Calculated properties

Q: What does r2SCAN meta-GGA give for W4Mo5 (space group I4/mmm)?
A: The spectral reflectance R(λ) at 450 nm is 57 %, the spectral reflectance R(λ) at 550 nm is 58 %, the spectral reflectance R(λ) at 633 nm is 58 % and the spectral reflectance R(λ) at 650 nm is 58 %.

Task: estimate the r2SCAN meta-GGA result for YbCd (space group Pm-3m).
Answer: spectral reflectance R(λ) at 450 nm 48 %, spectral reflectance R(λ) at 550 nm 47 %, spectral reflectance R(λ) at 633 nm 52 % and spectral reflectance R(λ) at 650 nm 54 %

Q: What does r2SCAN meta-GGA give for ThMgIr4 (space group F-43m)?
A: The spectral reflectance R(λ) at 450 nm is 56 %, the spectral reflectance R(λ) at 550 nm is 67 %, the spectral reflectance R(λ) at 633 nm is 65 % and the spectral reflectance R(λ) at 650 nm is 65 %.

Task: estimate the r2SCAN meta-GGA result for ordered Nb7W0.5Mo0.5 (space group Cmmm).
Answer: spectral reflectance R(λ) at 450 nm 58 %, spectral reflectance R(λ) at 550 nm 57 %, spectral reflectance R(λ) at 633 nm 58 % and spectral reflectance R(λ) at 650 nm 58 %

Task: estimate the r2SCAN meta-GGA result for ErRe2 (space group P6_3/mmc).
Answer: spectral reflectance R(λ) at 450 nm 55 %, spectral reflectance R(λ) at 550 nm 60 %, spectral reflectance R(λ) at 633 nm 66 % and spectral reflectance R(λ) at 650 nm 66 %

Q: What does r2SCAN meta-GGA give for BaCoSi2 (space group R-3m)?
A: The spectral reflectance R(λ) at 450 nm is 32 %, the spectral reflectance R(λ) at 550 nm is 37 %, the spectral reflectance R(λ) at 633 nm is 41 % and the spectral reflectance R(λ) at 650 nm is 43 %.

Task: estimate the r2SCAN meta-GGA result for SrPt3As (space group P4mm).
Answer: spectral reflectance R(λ) at 450 nm 54 %, spectral reflectance R(λ) at 550 nm 58 %, spectral reflectance R(λ) at 633 nm 60 % and spectral reflectance R(λ) at 650 nm 61 %

Task: estimate the r2SCAN meta-GGA result for antiperovskite Sc3InN (space group Pm-3m).
Answer: spectral reflectance R(λ) at 450 nm 53 %, spectral reflectance R(λ) at 550 nm 45 %, spectral reflectance R(λ) at 633 nm 53 % and spectral reflectance R(λ) at 650 nm 55 %

Task: estimate the r2SCAN meta-GGA result for Mg2Ir2Sn (space group C2/c).
Answer: spectral reflectance R(λ) at 450 nm 45 %, spectral reflectance R(λ) at 550 nm 47 %, spectral reflectance R(λ) at 633 nm 49 % and spectral reflectance R(λ) at 650 nm 50 %

Q: What does r2SCAN meta-GGA give for Hf6CoSi2 (space group P-62m)?
A: The spectral reflectance R(λ) at 450 nm is 49 %, the spectral reflectance R(λ) at 550 nm is 51 %, the spectral reflectance R(λ) at 633 nm is 53 % and the spectral reflectance R(λ) at 650 nm is 54 %.

Q: What does r2SCAN meta-GGA give for Mg3Ir5Si2 (space group P4/mbm)?
A: The spectral reflectance R(λ) at 450 nm is 44 %, the spectral reflectance R(λ) at 550 nm is 51 %, the spectral reflectance R(λ) at 633 nm is 55 % and the spectral reflectance R(λ) at 650 nm is 55 %.

Task: estimate the r2SCAN meta-GGA result for Ru3Al2B2 (space group Cmmm).
Answer: spectral reflectance R(λ) at 450 nm 41 %, spectral reflectance R(λ) at 550 nm 45 %, spectral reflectance R(λ) at 633 nm 47 % and spectral reflectance R(λ) at 650 nm 47 %

Q: What does r2SCAN meta-GGA give for Ta5Al4 (space group P63/mcm)?
A: The spectral reflectance R(λ) at 450 nm is 47 %, the spectral reflectance R(λ) at 550 nm is 51 %, the spectral reflectance R(λ) at 633 nm is 52 % and the spectral reflectance R(λ) at 650 nm is 53 %.

Task: estimate the r2SCAN meta-GGA result for Y6MgZn (space group I4/mmm).
Answer: spectral reflectance R(λ) at 450 nm 52 %, spectral reflectance R(λ) at 550 nm 46 %, spectral reflectance R(λ) at 633 nm 52 % and spectral reflectance R(λ) at 650 nm 52 %

Task: estimate the r2SCAN meta-GGA result for Y2Mg2Pd3 (space group C2/m).
Answer: spectral reflectance R(λ) at 450 nm 45 %, spectral reflectance R(λ) at 550 nm 52 %, spectral reflectance R(λ) at 633 nm 62 % and spectral reflectance R(λ) at 650 nm 63 %

Task: estimate the r2SCAN+rVV10 result for Sc6BiSb5 (space group C2/m).
Answer: spectral reflectance R(λ) at 450 nm 45 %, spectral reflectance R(λ) at 550 nm 44 %, spectral reflectance R(λ) at 633 nm 45 % and spectral reflectance R(λ) at 650 nm 45 %